Calculated properties

Compound  Functional  Remark  φ<sub>Bn</sub> [eV]  φ<sub>Bp</sub> [eV]
film of P6<sub>3</sub>/mmc Ho (10-10) on P4/nmm BaHfN<sub>2</sub> (001)  r2SCAN+rVV10 with HSE06 band edges  this method failed a lab check: a barrier's change between two metals on one substrate; 4f levels left out  0.0618  2.08